Computed values

Crystal & Symmetry & Case & Theory & Result \\
\hline
AlPO$_{2}$S$_{2}$ & P1, #1 & - & DFT (PBEsol) & B$_{0}$ 26 GPa \\
SeS & P1 & holes & HSE06 with spin–orbit coupling & thermoelectric power (TEP) at 600 K with doping of 1e+18 per cubic centimetre 652 uV/K; thermoelectric power (TEP) at 600 K with doping of 1e+19 per cubic centimetre 454 uV/K; thermoelectric power (TEP) at 600 K with doping of 1e+20 per cubic centimetre 262 uV/K; thermoelectric power (TEP) at 600 K with doping of 1e+21 per cubic centimetre 98 uV/K \\
CaSr$_{2}$Se$_{3}$ & P$\bar{3}$m1, #164 & - & r2SCAN+rVV10 & V$_{zz}$ at the Sr nucleus -0.53 ×10²¹ V/m²; EFG asymmetry (Sr) 0.00; absolute value of the nuclear quadrupole coupling constant of strontium 3.88 MHz; highest Sr NQR frequency 0.647 MHz; V$_{zz}$ at the Ca nucleus 0.38 ×10²¹ V/m²; EFG asymmetry (Ca) 0.00 \\
Cu$_{4}$Pd$_{5}$Fe & P4/mmm, #123 & - & r2SCAN meta-GGA & atomic volume 13.4 Å³ per atom \\
CrCo & Cm & - & r2SCAN meta-GGA & ΔH$_{f}$ 0.24 eV/atom \\
ReWTaSe$_{6}$ & P1, #1 & $\mathrm{V_{Se}}^{0}$ center & HSE06+D3 & net moment change per monovacancy (ΔM$_{vac}$) 0.00 μB \\
SrBa$_{2}$H$_{6}$ & P$\bar{6}$2m, #189 & - & r2SCAN meta-GGA & magnetic moment per atom 0.00 μB/atom \\
AsSCl & P2$_{1}$/c, #14 & - & r2SCAN+rVV10 & formation energy relative to the convex hull 6 meV atom⁻¹; cohesive energy of the solid 2.98 eV/atom; calculated density 3.19 g/cc \\
TlClO4 & Pnma & holes & r2SCAN with spin–orbit coupling & thermoelectric power (TEP) at 600 K with doping of 1e+18 per cubic centimetre 731 uV/K; thermoelectric power (TEP) at 600 K with doping of 1e+19 per cubic centimetre 533 uV/K; thermoelectric power (TEP) at 600 K with doping of 1e+20 per cubic centimetre 336 uV/K; thermoelectric power (TEP) at 600 K with doping of 1e+21 per cubic centimetre 154 uV/K \\
FeLaGe$_{2}$ & Cmmm, #65 & - & r2SCAN meta-GGA & mean Bader charge on lanthanum atoms 1.51 e; mean Bader charge on iron atoms 0.02 e; mean Bader charge on germanium atoms -0.76 e \\
Ag$_{3}$InI$_{6}$O$_{18}$ & P$\bar{1}$, #2 & - & r2SCAN with spin–orbit coupling & spin-splitting energy ΔE (VB) 0.00 meV; VB spin-splitting coefficient α 0.00 eV Å; conduction-electron spin splitting 0.00 meV; linear spin-splitting coefficient of the conduction band 0.00 eV Å \\
WRh4Pt4 & I4/mmm & - & r2SCAN meta-GGA & product of resistivity and electron mean free path along the least favourable axis 7.89 ×10⁻¹⁶ Ω m² \\
Ta3N5 & Cmcm & - & HSE06 hybrid DFT & theoretical band gap E$_{g}$ 2.26 eV \\
hexagonal GaYO$_{3}$ & P6$_{3}$cm, #185 & - & r2SCAN meta-GGA & Y RMS displacement per axis at 298 K 0.061 Å; Ga RMS displacement per axis at 298 K 0.064 Å; O RMS displacement per axis at 298 K 0.071 Å \\
Sn$_{4}$Ag$_{3}$PdSr$_{2}$ & P$\bar{4}$m2, #115 & - & r2SCAN meta-GGA & atomic volume 25.0 Å³ per atom \\
C$_{15}$H$_{11}$AsOS$_{2}$ & Cc, #9 & - & r2SCAN+rVV10 & absolute value of the nuclear quadrupole coupling constant of oxygen 10.6 MHz; highest O NQR frequency 2.95 MHz \\